{"compound": "magnesia", "system": "F replacing O neighboring Ti replacing Mg (F_O–Ti_Mg)", "method": "DFT-r2SCAN", "binding energy (positive if they attract) (F_O(+1) + Ti_Mg(+2) → F_O–Ti_Mg(+3)) [eV]": -1.22, "binding energy (positive if they attract) (F_O(+1) + Ti_Mg(+1) → F_O–Ti_Mg(+2)) [eV]": -0.68, "binding energy (positive if they attract) (F_O(+1) + Ti_Mg(0) → F_O–Ti_Mg(+1)) [eV]": 0.03}
{"compound": "Bi4 O11 V2", "space_group": "P1", "method": "DFT-r2SCAN", "hole mass (at 11° from b) [m_e]": 3.1, "hole mass (at 14° from the normal to the bc plane) [m_e]": 5.4, "hole mass (at 5° from the normal to the ab plane) [m_e]": 34}